DFT results

At the r2SCAN+rVV10 with HSE06 band edges level, I-42d AgAlSe2(103) on I-42d AgGaS2(103), fit 2 (remark: not checked against measurements) shows a valence band step from AgGaS2 to AgAlSe2 of 0.20 eV and a conduction band step from AgGaS2 to AgAlSe2 of 0.24 eV.
According to r2SCAN+rVV10, I-42d AgInS2(103) on I-42d CuGaTe2(103) (remark: not checked against measurements) has a valence band step from CuGaTe2 to AgInS2 of -0.97 eV and a conduction band step from CuGaTe2 to AgInS2 of -0.79 eV.
At the r2SCAN+rVV10 with HSE06 band edges level, the monoclinic ZrS3 (001)/rhombohedral RbHoS2 (10-14) heterojunction (remark: 4f levels left out) shows a valence band step from RbHoS2 to ZrS3 of -1.12 eV and a conduction band step from RbHoS2 to ZrS3 of -2.31 eV.
At the r2SCAN+rVV10 with HSE06 band edges level, the monoclinic SrNb2O6 (010)/orthorhombic GeSe (001) heterojunction shows a valence band step from GeSe to SrNb2O6 of -2.88 eV and a conduction band step from GeSe to SrNb2O6 of 0.299 eV.
According to r2SCAN+rVV10 with HSE06 band edges, the orthorhombic LaOS (111)/cubic AgBr (100) heterojunction, lattice match 2 has a valence band step from AgBr to LaOS of 0.512 eV and a conduction band step from AgBr to LaOS of 1.08 eV.
At the r2SCAN+rVV10 with HSE06 band edges level, F-43m AlP(110) on P42/mnm SnO2(110) shows a valence band step from SnO2 to AlP of 1.91 eV and a conduction band step from SnO2 to AlP of 1.32 eV.
At the r2SCAN+rVV10 with HSE06 band edges level, the rock-salt MgO (100)/rhombohedral Bi2GeTe4 (0001) heterojunction shows a valence band step from Bi2GeTe4 to MgO of -1.57 eV and a conduction band step from Bi2GeTe4 to MgO of 4.78 eV.
At the r2SCAN+rVV10 with HSE06 band edges level, the cubic Xe (100)/tetragonal ZnSnAs2 (110) heterojunction, lattice match 4 shows a valence band step from ZnSnAs2 to Xe of -2.98 eV and a conduction band step from ZnSnAs2 to Xe of 3.34 eV.
At the r2SCAN+rVV10 with HSE06 band edges level, the orthorhombic Sr2Ta2O7 (010)/cubic InP (100) heterojunction shows a valence band step from InP to Sr2Ta2O7 of -2.85 eV and a conduction band step from InP to Sr2Ta2O7 of 0.13 eV.
According to r2SCAN+rVV10 with HSE06 band edges, the antifluorite Li2O (111)/layered LiNbO2 (0001) heterojunction has a valence band step from LiNbO2 to Li2O of -2.50 eV and a conduction band step from LiNbO2 to Li2O of 1.80 eV.
According to r2SCAN+rVV10 with dielectric-dependent hybrid r2SCAN band edges, the tetragonal CuAlS2 (110)/tetragonal ZnGeP2 (110) heterojunction (remark: not checked against measurements) has a valence band step from ZnGeP2 to CuAlS2 of -0.79 eV and a conduction band step from ZnGeP2 to CuAlS2 of 0.76 eV.
According to r2SCAN+rVV10 with HSE06 band edges, the orthorhombic YF3 (010)/orthorhombic GeSe (001) heterojunction has a valence band step from GeSe to YF3 of -5.61 eV and a conduction band step from GeSe to YF3 of 3.37 eV.